Computed values

Calculations on CaBiFeB2O7 (No. 35) with hybrid DFT (HSE06) yield a calculated band gap of 3.6 eV.

With DFT (r2SCAN), we obtain for MgNi2Al3 (No. 123) a calculated band gap of 0.0 eV.